LaMo6Se8 (R-3); r2SCAN (remark: the magnetic order is undecided); magnetic moment per atom: 0.05 μB/atom
HoAgSe2 (holmium silver selenide) (P2_12_12_1); r2SCAN; ρ: 7.28 g cm⁻³; decomposition energy (negative if stable): 9 meV/atom [measured: density 7.17 g/cm³ (orthorhombic, AgErSe2 type, X-ray)]
LaCu2Si2 (lanthanum copper silicide) (I4/mmm); PBE; electronic density of states near the Fermi level (within about 0.2 eV): 0.284 states/eV per atom
Ge-II; LDA; computed band gap Eg: 0.00 eV
hexagonal La2O2S (P-3m1), at 8 GPa; PBEsol; lattice constant a: 3.937 angstrom; unit-cell parameter c: 6.703 angstrom; ρ: 6.308 g cm⁻³; average nearest-neighbor distance ⟨dNN⟩: 2.472 angstrom; minimum first-shell coordination distance d_min of S: 2.934 angstrom; d_max from S to its first coordination shell: 2.934 angstrom [measured: La2O2S (Ce2O2S type, P-3m1) at ambient pressure: a = 4.04, c = 6.89 Å; La2O2S (P-3m1) at ambient pressure: density 5730 kg/m³]
KSnVO4 (potassium tin vanadium oxide) (Cmcm); r2SCAN+rVV10; average volume per atom: 16.6 Å3/atom
Sb2Se2Te (R-3m), sheet, 1 layer; PBE+D3(BJ); energy of cleavage: 0.43 J/m²
InGaO3 (indium gallium oxide) (P6_3/mmc); LDA; computed maximum bandgap in the neighbourhood of the Fermi energy: 1.236 eV; computed energy gap between occupied and unoccupied states: 1.236 eV [measured: InGaO3 (β-Ga2O3 type, C2/m): band gap 3.3 eV (approximate)]
Br2ClK (Pnma); HSE06; computed band gap Eg: 3.50 eV
U2BeN (uranium beryllium nitride) (Cmcm); r2SCAN (remark: the magnetic order is undecided); magnetic moment per atom: 0.00 μB/atom
delafossite CuInO2 (R-3m), at 1.5 GPa; PBEsol; incompressibility: 142 GPa
ZnO (zinc oxide), +2.4% biaxial strain in the (0001) plane; HSE06+D3(BJ); computed minimum vertical band gap: 2.513 eV [measured: unstrained ZnO (wurtzite, P63mc): band gap 3.37 eV]